Computed values

Within r2SCAN, Ba2Ca6Rh [No. 225] is found to have a cell volume of 1552 Å³ and a number of atoms in the cell of 36.
Ta3MoS2 [No. 99] was studied in r2SCAN+rVV10, where its volume of the unit cell (Z = 1) equals 99.96 Å³.
Within r2SCAN, Ni7Al6Si2 [No. 166] is found to have a cell volume (hexagonal axes, 45 atoms) of 542.2 Å³.
Within LDA, CdZn3STe3 [No. 160] is found to have a unit cell volume (hexagonal axes) of 634.4 Å³ and a number of formula units Z of 3.
Al4NPAs2 [No. 121] was studied in AM05, where its volume of the conventional unit cell (Z = 2) equals 296.6 Å³ and its volume per atom equals 18.54 Å³.
ε1-Cu3Ge was studied in MACE-MPA-0 (machine-learned potential), where its unit cell volume (8 atoms) equals 102.9 Å³.
Within PW91, fcc Ni is found to have a unit cell volume (4 atoms) of 43.60 Å³.
AuAgIn4 [No. 123] was studied in r2SCAN, where its unit cell volume equals 143.0 Å³ and its number of atoms in the cell equals 6.
Within HSE03, tetrataenite (NiFe) (remark: doubtful: it relaxed to a cell whose proportions differ from the given one's by over 8%) is found to have a unit cell volume of 23.83 Å³ and a number of formula units Z of 1.
Within r2SCAN, ScIn4N5 [No. 156] is found to have a volume of the unit cell of 306.4 Å³ and a number of formula units Z of 2.
ZrNbS3Te [P3m1] was studied in LDA, where its unit cell volume equals 128.1 Å³, its number of formula units Z equals 1 and its volume per atom equals 21.35 Å³.
B2 LaSb was studied in HSEsol, where its unit cell volume equals 60.08 Å³ and its number of atoms in the cell equals 2.
Within PBE+U, Li2EuTa2O7 [No. 139] is found to have a unit cell volume (Z = 2) of 292.6 Å³.
Within r2SCAN, CdIn [No. 187] is found to have a cell volume V (Z = 1) of 48.77 Å³.
Within PBE, CsFeSe2 [No. 71] is found to have a unit-cell volume (Z = 4) of 534.2 Å³ and a volume per atom of 33.39 Å³.
Within PBE+D3, YbAgGe [P-62m] is found to have a unit cell volume of 181.0 Å³, a number of atoms in the cell of 9 and a volume per atom of 20.11 Å³.
ScMgAl2 [No. 63] was studied in r2SCAN, where its volume of the unit cell (Z = 4) equals 298.1 Å³.
Within LDA, Hf2GeSiO8 [C2/m] is found to have a volume of the unit cell of 248.2 Å³ and a number of formula units Z of 2.
Within SevenNet-0 (machine-learned potential), Sn3PO4F3 [No. 146] is found to have a volume of the unit cell (hexagonal axes) of 623.6 Å³ and a number of formula units Z of 3.
SiPBr [No. 5] was studied in rev-vdW-DF2, where its conventional cell volume equals 319.0 Å³ and its number of formula units Z equals 4.
VMo [No. 129] was studied in LDA, where its unit cell volume equals 55.16 Å³ and its number of formula units Z equals 2.
Within MACE-MPA-0 (machine-learned potential), Mg2CdCo3O6 [No. 146] (remark: not the ground state) is found to have a cell volume V (hexagonal axes, 36 atoms) of 464.8 Å³.
Hf3GeC2 [No. 194] was studied in BEEF-vdW, where its cell volume (Z = 2) equals 178.7 Å³.
LiCu4B10C10N10I5 [Pm] was studied in r2SCAN+rVV10, where its unit cell volume equals 1178 Å³ and its number of formula units Z equals 2.